At the r²SCAN level, Ba2IrPaS6 (Fm-3m) shows a hull distance of 52 meV/atom, a crystal binding energy relative to isolated atoms of 5.28 eV/atom, a crystal density of 6.13 g cm⁻³ and a formation energy E_f calculated with spin–orbit coupling (SOC) of -1.764 eV/atom.

At the r²SCAN level, Co2InNd2 (P4/mbm) (remark: 4f moments left out) shows a largest atomic magnetic moment of 1.58 μ_B, a μ_0M of 0.00 T, a modulus of the electron spin polarization P(E_F) of 0.00 % and a min(E_non-FM) − E_FM of -15 meV per magnetic atom.

At the r²SCAN level, K2LaNb5O15 (P4/mbm) shows an atomic volume of 13.6 Å^3/atom.

At the MACE-MPA-0 (machine-learned potential) level, ordered Sc2P0.5As0.5Bi (P2/m) shows an atomic volume of 23.1 Å^3/atom.

At the r²SCAN level, Ir2HfGa (I4/mmm) shows an Im ε_inter at ħω = 3 eV of 22 and an Im ε_inter at ħω = 5 eV of 13.

At the r2SCAN+rVV10 shifted to the HSE06 gap level, Cs2OsS4 (P21/m) shows an index of refraction at 589 nm for light polarized almost perpendicular to the ac-plane of 2.35, a refractive index n for 589 nm light polarised almost normal to the a–b plane of 2.65 and a refractive index at 589 nm in a direction 3° from the a axis of 2.90.

At the HSE06 + SOC level, hole transport in Ge2W (Pnma) shows a S (300 K, doping 1e+18 cm⁻³) of 4 uV/K, a S (300 K, doping 1e+19 cm⁻³) of 5 uV/K and a S (300 K, doping 1e+21 cm⁻³) of 20 uV/K.

At the WC level, AlAs6BGa4 (P3m1) (remark: doubtful: it includes the strain energy of another functional's geometry) shows a ΔH_f of -0.17 eV/atom.

According to r2SCAN+rVV10, Na3LaY2Te6 (C2/m) has a compression modulus of 33 GPa.

At the r²SCAN level, Cu2In2PdPtZr2 (P-4m2) shows a ρλ along the worst axis of 22.3 ×10⁻¹⁶ Ω m².

At the r2SCAN+rVV10 level, K2PtSe2 (Immm) shows a shear modulus of 19.2 GPa, an elastic modulus of 48.9 GPa, a lateral contraction ratio ν of 0.28, a crystal density of 5.43 g cm⁻³, a bulk modulus of elasticity of 34.1 GPa and a universal elastic anisotropy (A_U) of 1.3.

According to r²SCAN, Mn4O15Sr7 (P21/c) has a largest atomic magnetic moment of 2.36 μ_B, a μ_0M of 0.00 T and a min(E_non-FM) − E_FM of -39.8 meV per magnetic atom.

According to r²SCAN, BiCdO3 (R3) (T = 300 K) has a lattice contribution to the thermal conductivity parallel to a of 3.2 W/mK, a phonon thermal conductivity along b of 3.2 W/mK and a phonon thermal conductivity parallel to c of 2.4 W/mK.

According to r²SCAN, GaLa3Zn2 (Cmmm) has a shear modulus of 23.7 GPa, an elastic modulus of 61.2 GPa, a lateral contraction ratio ν of 0.29, a crystal density of 6.41 g cm⁻³, a bulk modulus of elasticity of 49.1 GPa and a universal elastic anisotropy (A_U) of 1.1.

At the r²SCAN level, C8H8K2O8Zn (C2/c) shows a r2SCAN-calculated gap in the absence of spin-orbit effects of 5.24 eV.

According to GGA-PBEsol, HfNiCuAl (F-43m) has a second-order elastic constant C44 of 72.19 GPa, a polycrystalline Poisson's ratio ν (Hill average) of 0.346, a longitudinal sound speed in the polycrystalline material of 4.923 km/s, a polycrystalline shear wave velocity of 2.387 km/s and a θ_D from elastic constants of 331.2 K.

At the HSE level, the cubic CuI(110)/cubic InAs(110) interface (remark: not checked against measurements) shows an E_v(CuI) - E_v(InAs) of -0.09 eV and an E_c(CuI) - E_c(InAs) of 2.16 eV.

At the GGA-PBEsol level, F6HgRb2 (Fm-3m) (with the lattice vectors of Cs2HgF6) shows a 589 nm reflectivity of 3.416 %, an index of refraction at 589 nm of 1.416, an extinction coefficient at 589 nm of 0.164, an index of refraction at 193 nm of 1.584 and an extinction coefficient at 193 nm of 0.201.

According to HSE, C22H30CdCl2N10O6S2 (P-1) has a calculated E_g^dir of 2.79 eV and a calculated electronic band gap E_g with SOC included of 2.71 eV.

According to SCAN, ordered CdSe0.5S0.25Te0.25 (P1) (P1 configuration, 80% heteroatomic pairs) (remark: doubtful: it includes the strain energy of another functional's geometry) has a total-energy difference E − E(ordered Cm) of -6.670 meV/atom.

At the r2SCAN+rVV10 shifted to the HSE06 gap level, BrFILa (R3m) shows a refractive index n (λ → ∞) of 1.99, an electronic dielectric constant of 3.96, an index of refraction at 589 nm of 2.05, a long-wavelength birefringence of 0.023, a birefringence (λ = 589 nm) of 0.025 and an Abbe number of 23.

At the r2SCAN with HSE06 band edges level, HfSi2 on SiGe(001) shows a Schottky barrier to the conduction band of 0.73 eV and a Schottky barrier to the valence band of 0.30 eV.

According to r²SCAN, Ga5In8Sn (I-4) has an indium 5s density of states at the Fermi energy per eV per indium atom of 0.12, an indium 5p density of states at the Fermi energy per eV per indium atom of 0.25, a gallium 4s density of states at the Fermi energy per eV per gallium atom of 0.076, a gallium 4p density of states at the Fermi energy per eV per gallium atom of 0.37, a tin 5s density of states at the Fermi energy per eV per tin atom of 0.064 and a tin 5p density of states at the Fermi energy per eV per tin atom of 0.48.

At the GGA-PBEsol level, CdSeSnTe (R-3m) shows a minimum optical phonon frequency ω_min at the Γ point (imaginary modes negative) of 41.84 cm^-1.